| Formula | Space group | Method | Remark | Unit cell volume (hexagonal axes, Z = 3) [Å³] |
|---|---|---|---|---|
| zirconium germanate | R-3m | MACE-MPA-0 (machine-learned potential) | doubtful: it relaxed to a cell whose proportions differ from the given one's by over 8% | 187.3 |
| WCoF6 | R-3 | LDA | doubtful: it relaxed to a cell whose proportions differ from the given one's by over 8% | 270.1 |